## monoclinic Mg2Sn3ZnO6 (space group Pm)
r2SCAN+rVV10 results
remark: doubtful
hole mass (harmonic mean over directions): 2.405 m_e

## trigonal ordered PbCdS0.5Se1.5 (space group P3m1)
DFT-PBEsol results
hole mass (harmonic mean over directions): 0.525 m_e

## trigonal CsScCdCl6 (space group P312)
DFT (LDA) results
remark: doubtful
hole mass (harmonic mean over directions): 5.142 m_e

## monoclinic Y2SnTe4 (space group Cm), P = 0.5 GPa
TASK results
hole mass (harmonic mean over directions): 0.741 m_e

## Na2Ga2Se3Te (space group C2)
DFT-PBEsol results
hole mass (harmonic mean over directions): 0.427 m_e
shear modulus (Hill average): 6.59 GPa
Young's modulus (Hill average): 18.28 GPa
Poisson's ratio (Hill average): 0.386
longitudinal speed of sound in a polycrystal: 2.935 km/s

## tetragonal carbon disulphide (space group P42/mnm)
HSE06+D3 results
remark: doubtful
hole mass (harmonic mean over directions): 1.109 m_e

## tetragonal MgInGaTe4 (space group I-4)
DFT-PBEsol results
hole mass (harmonic mean over directions): 0.244 m_e
shear modulus (Hill average): 15.13 GPa
Young's modulus (Hill average): 38.40 GPa
elastic constant C11: 39.67 GPa
elastic constant C12: 21.54 GPa